crystal; space group; functional; result
Cs1 N3; C2/m; r²SCAN; "volume of the conventional unit cell 170.6 Å³; number of formula units Z 2; volume per atom 21.33 Å³"
Nb2 O6 Sr1; P-31m; B1WC; volume of the conventional unit cell (Z = 1) 127.0 Å³
B1 Ga1 N1 P1; P-6m2; r²SCAN+rVV10; "volume of the conventional unit cell (Z = 1) 70.80 Å³; volume per atom 17.70 Å³"
N2 Ta1 V1; P3m1; PET-MAD-S 1.6 (machine-learned potential); "volume of the conventional unit cell 46.86 Å³; number of formula units Z 1"
beta-AgI; -; r²SCAN+rVV10; "volume of the conventional unit cell 138.4 Å³; number of formula units Z 2"
wurtzite InAs; P6_3mc; r²SCAN; "volume of the conventional unit cell 113.9 Å³; number of formula units Z 2"
Si3GeO8; P1; GGA-PBEsol; "volume of the conventional unit cell 185.0 Å³; number of formula units Z 1"
Cd1 In2 O4 Sn1; P-3m1; PBE+D3(BJ); volume of the conventional unit cell (Z = 1) 137.6 Å³
Ga1 Ir2 Ti1; I4/mmm; r²SCAN; volume of the conventional unit cell (8 atoms) 114.5 Å³
HfZr2Se2Te4; Cm; r²SCAN+D3(BJ); "volume of the conventional unit cell 526.3 Å³; number of formula units Z 2"
hexagonal CdTe; -; GGA-PBEsol; volume of the conventional unit cell (Z = 2) 136.9 Å³
Co2NiAl3; P4/mmm; AM05; "volume of the conventional unit cell 68.43 Å³; number of atoms in the cell 6"
Hf1 Pb2 S6 Sn1; Amm2; GGA-PBEsol; "volume of the conventional unit cell (20 atoms) 499.0 Å³; volume per atom 24.95 Å³"
Ba6Ga2O; P21/c; r²SCAN; "volume of the conventional unit cell 696.1 Å³; number of atoms in the cell 18"
La17TmBi6O36; P1; r²SCANh; volume of the conventional unit cell (Z = 1) 1071 Å³
Cd3 Mg3 S4 Se2; Cm; GGA-PBEsol; volume of the conventional unit cell (24 atoms) 469.5 Å³
Sc5C; R-3m; MACE-MPA-0 (machine-learned potential); volume of the conventional unit cell (hexagonal axes, 18 atoms) 382.0 Å³
ReIr; Pmma; GGA-PBE; "volume of the conventional unit cell (Z = 2) 58.24 Å³; volume per atom 14.56 Å³"
Mo4S4SeTe3; P3m1; PBE+D3(BJ); "volume of the conventional unit cell 238.3 Å³; number of formula units Z 1; volume per atom 19.86 Å³"
Cu1 In2 V1; P4/mmm; N12; volume of the conventional unit cell (Z = 1) 66.85 Å³
Ba3 S1 Te2; I4/mmm; GGA-PBEsol; volume of the conventional unit cell (Z = 2) 464.5 Å³
Ru2 Ta1 Ti1; Cmcm; HSE; volume of the conventional unit cell (16 atoms) 238.5 Å³
B7 H3 O9; R3; GGA-PBE; volume of the conventional unit cell (hexagonal axes, 57 atoms) 1537 Å³
Ni1 O1; F-43m; DFT-LDA; "volume of the conventional unit cell 81.23 Å³; number of formula units Z 4; volume per atom 10.15 Å³"